Calculations on a-Si20.5B8.6Al6.8O64.1 with r2SCAN+rVV10 (remark: a learned potential made the glass; the cells have voids) yield a lattice vibrational entropy at 300 K of 1.66 k_B per atom and a zero-point energy per atom of 108 meV/atom. With r2SCAN+rVV10, we obtain for amorphous Hf54Ti46 oxide (remark: a learned potential made the glass) a lattice vibrational entropy at 300 K of 2.27 k_B per atom and a zero-point energy per atom of 71.1 meV/atom. With r2SCAN+rVV10, we obtain for a-SiC1.273 (2.352 g/cc) (remark: a learned potential made the glass) a lattice vibrational entropy at 300 K of 1.31 k_B per atom and a zero-point energy per atom of 102 meV/atom. Calculations on amorphous Zr92La8 oxynitride with 12% N with r2SCAN+rVV10 (remark: a learned potential made the glass) yield a lattice vibrational entropy at 300 K of 2.31 k_B per atom and a zero-point energy per atom of 67.0 meV/atom. With r2SCAN+rVV10, we obtain for a-GeSbTeSe (atomic ratio Ge:Sb:Te:Se = 23:18:18:41) (remark: a learned potential made the glass) a lattice vibrational entropy at 300 K of 5.29 k_B per atom and a zero-point energy per atom of 23.2 meV/atom. With r2SCAN+rVV10, we obtain for a-Ti18.1Ta13.1O68.8 (remark: a learned potential made the glass) a lattice vibrational entropy at 300 K of 2.21 k_B per atom and a zero-point energy per atom of 73.8 meV/atom. Calculations on a-Si–Sr–La–O–N (24.3 at.% Si, 9.9 at.% Sr, 7 at.% La, 38.9 at.% O and 20 at.% N) with r2SCAN+rVV10 (remark: a learned potential made the glass) yield a lattice vibrational entropy at 300 K of 2.14 k_B per atom and a zero-point energy per atom of 86.1 meV/atom. Calculations on a-Pb15.6W13.6Te4.8O66 with r2SCAN+rVV10 (remark: a learned potential made the glass; the cells have voids) yield a lattice vibrational entropy at 300 K of 3.32 k_B per atom and a zero-point energy per atom of 61.2 meV/atom.